Simulation summary

We ran Boltzmann equation in the hybrid HSE06 on Bi2CuFeO6 [R3] (remark: without scattering by spins, k-mesh untested) and found that its ratio of the best direction's lattice thermal conductivity to the worst's at 300 K by the Boltzmann equation in HSE06 is 1.39, its lattice thermal conductivity in its worst direction at 300 K by the Boltzmann equation in HSE06 is 2.55 W/(m K) and its mean lattice thermal conductivity in HSE06 at 300 K is 3.2 W/(m K).